At the r²SCAN+rVV10 level, La6Bi2SbSe3 (space group C2/m) shows a Bi-site Vzz of 3.34 ×10²¹ V/m², a bismuth electric field gradient (EFG) asymmetry parameter of 0.08, an absolute value of eQV_zz/h at the bismuth nucleus of 34.0 MHz, a highest Bi NQR frequency of 5.67 MHz, a Sb-site Vzz of 1.83 ×10²¹ V/m² and an antimony electric field gradient (EFG) asymmetry parameter of 0.17.